Simulation summary

Formula  Symmetry  Case  Functional  Lattice thermal conductivity (a) [W/(m K)]  Lattice thermal conductivity (b) [W/(m K)]  Lattice thermal conductivity (c) [W/(m K)]
tetragonal Nd4Si2O7Se3  #141  600 K  r2SCAN meta-GGA  0.94  0.94  0.70